Calculated properties

formula	symmetry	system	functional	remark	result
Al2Co	I4/mmm	-	DFT (LDA)	-	calculated band gap 0.00 eV
Ba2AuZn3	Cm	-	DFT (r2SCAN)	-	magnetic moment 0.00 μB/atom
CrSr2SbO6	C2/m	121Sb Mössbauer parameters	DFT (r2SCAN)	-	isomer shift against InSb (Sb) 8.82 mm/s; quadrupole coupling (Sb) 0.26 mm/s; field gradient Vzz (Sb) 0.59 ×10²¹ V/m²; field gradient's asymmetry (Sb) 0.98
MgScSi	Pnma	-	DFT (r2SCAN)	-	magnetisation 0.064 T; spin polarisation at Fermi level 9 %
VTa3Hf2C6	P3m1	-	r2SCAN+SOC	-	density of states within about 0.4 eV of the Fermi level 0.293 states/eV per atom
non-crystalline O-Hf-Si-N (18.2 at.% Hf, 18.2 at.% Si and 18.2 at.% N, balance O)	-	Ag_Si center, average over sites	hybrid DFT (HSE06)	this method failed its lab check in oxides; a learned potential made the glass; only 1 of 6 sites gave a value	effective correlation energy U (charge -2) 0.62 eV
AlZnBa2	Imm2	-	optB88-vdW	without LO-TO splitting	highest zone-center phonon 202 cm-1
TiPtAl	P63/mmc	-	DFT (r2SCAN)	-	largest spin moment within a sphere 0.40 μB